Calculated properties

[r²SCAN] InGe2 in I41/amd: net magnetic moment = 0.00 μB per atom
[r²SCAN] antiperovskite Sc₃TlC, (110) surface plane: surface energy = 1.82 J/m²
[r²SCAN] Hf₂N in P4₂/mnm, No. 136: field gradient Vzz (Hf) = 21.1 ×10²¹ V/m², field gradient's asymmetry (Hf) = 0.43, quadrupole coupling size (Hf) = 1720 MHz, highest NQR line (Hf) = 362 MHz, field gradient Vzz (N) = -0.33 ×10²¹ V/m², field gradient's asymmetry (N) = 0.15
[HSE] Pt₄Al₃In₃ in Cm, No. 8: density of states within about 0.4 eV of the Fermi level = 0.167 states/eV per atom, energy of mixing from Pt2In3 and Pt2Al3 in the P-3m1 structure = 32.69 meV/atom